r2SCAN run on LuAuSSe [R-3m], at the lattice parameters of LuAgSSe finished: min. optical phonon freq. at Γ (imag. as negative) = -81.93 cm-1, average ε∞ = 9.430, long-wavelength index of refraction (isotropic average) = 3.071
r2SCAN run on SrGeOSe2 [P212121] (remark: signs depend on the cell's orientation) finished: Pockels tensor component r63 = 1.01 pm/V, Pockels tensor component r41 = 0.88 pm/V, Pockels tensor component r52 = 0.37 pm/V